- AgMg (110)/baddeleyite-type hafnium oxide (001) interface: r2SCAN+rVV10 with HSE06 band edges n-type barrier height 1.27 eV
- body-centered tetragonal indium (101) contact to rhombohedral nickel titanate (0001): r2SCAN+rVV10 with HSE06 band edges (remark: this method failed a lab check: a barrier's change between two metals on one substrate) n-type barrier height 1.11 eV, p-type barrier height 3.05 eV